DFT results

[HSE06+D3] KGaTe2 (space group I-42d): magnetic moment = 0.00 μB per formula unit
[r2SCAN+U] Bi17W3O33 (space group P1) (remark: the magnetic order is undecided): magnetic moment = 1.00 μB per formula unit
[r2SCAN+rVV10] MgS3TeZn3 (space group Cmc2_1, no. 36): magnetic moment = 0.00 μB per formula unit
[DFT-HSE06] FeO3Sc (space group R32, no. 155) (remark: not the ground state): magnetic moment = 5.0 μB per formula unit
[r2SCAN+rVV10] CaPb4Se5 (space group P4/nmm): magnetic moment = 0.00 μB per formula unit
[DFT-r2SCAN] CoZr3 (space group Cmcm, no. 63): magnetic moment = 0.00 μB per formula unit
[DFT-r2SCAN] CuIn3P2S2 (space group P-4m2, no. 115): magnetic moment = 0.00 μB per formula unit
[DFT-r2SCAN] AuIn3Rh (space group P3m1, no. 156): magnetic moment = 0.00 μB per formula unit
[r2SCAN+rVV10] Cl4IrNbO2 (space group C2/m, no. 12): magnetic moment = 0.00 μB per formula unit
[DFT-PBE] ErO4V (space group I-4m2, no. 119) (remark: another spin order may be lower): magnetic moment = 3.02 μB per formula unit
[DFT-r2SCAN] B2Mo2Tc (space group P4/mbm, no. 127): magnetic moment = 0.00 μB per formula unit
[DFT-HSE06] BaO6PdSe2 (space group C2/c, no. 15): magnetic moment = 0.00 μB per formula unit
[MS1] IrPO2F6 (space group Cmmm) (remark: another spin order may be lower): magnetic moment = 2.0 μB per formula unit
[r2SCAN+rVV10] NiBi (space group Pmma): magnetic moment = 0.00 μB per formula unit
[DFT (LDA)] AgAuI2 (space group C2, no. 5): magnetic moment = 0.00 μB per formula unit
[DFT-r2SCAN] H12Mg3Rh2 (space group R3m, no. 160): magnetic moment = 0.00 μB per formula unit
[r2SCAN+rVV10] CdGaAsS (space group Pca21): magnetic moment = 0.00 μB per formula unit
[DFT-PBEsol] FePtNi6 (space group P4/mmm): magnetic moment = 6.85 μB per formula unit
[DFT-r2SCAN] AsCK3MnO3 (space group P2_1, no. 4): magnetic moment = 0.00 μB per formula unit
[r2SCAN+rVV10] Tl2AgAsSe4 (space group I-42m): magnetic moment = 0.00 μB per formula unit
[DFT (LDA)] AuV (space group Pm-3m, no. 221) (remark: another spin order may be lower): magnetic moment = 1.86 μB per formula unit
[B3LYP] 1T-NiTe2: magnetic moment = 0.23 μB per formula unit
[r2SCAN+rVV10] Li2Nb3O10Sr2 (space group I4/mmm, no. 139): magnetic moment = 0.00 μB per formula unit
[rVV10] Fe3NiPt4 (space group I4/mmm, no. 139) (remark: another spin order may be lower): magnetic moment = 11.11 μB per formula unit
[r2SCAN+rVV10] Cs2NiRhS4 (space group P2/c, no. 13) (remark: another spin order may be lower): magnetic moment = 1.00 μB per formula unit
[DFT-r2SCAN] N3WY (space group Cmme, no. 67): magnetic moment = 0.00 μB per formula unit
[r2SCANh] KLi3TiO4 (space group Fmm2): magnetic moment = 0.00 μB per formula unit
[DFT-r2SCAN] N12Sc6Ti7 (space group R-3, no. 148): magnetic moment = 0.00 μB per formula unit
[DFT-r2SCAN] Ag2MnO6Pu (space group R-3, no. 148): magnetic moment = 5.0 μB per formula unit
[PBE+U] CoO8TlW2 (space group P1, no. 1) (remark: another spin order may be lower): magnetic moment = 4.00 μB per formula unit
[DFT (LDA)] Cr2Te4V (space group C2/m, no. 12): magnetic moment = 7.50 μB per formula unit
[DFT-r2SCAN] Al2MgTe4 (space group P-3m1, no. 164): magnetic moment = 0.00 μB per formula unit